Boltzmann equation in r2SCAN+U run on V3(BO3)2 (Pnnm), temperature: 300 finished: average frequency-normalised phonon broadening at room temperature from r2SCAN+U Boltzmann transport calculations = 0.81 %, κC/(κP + κC) at room temperature (r2SCAN+U phonon BTE) = 1.49 %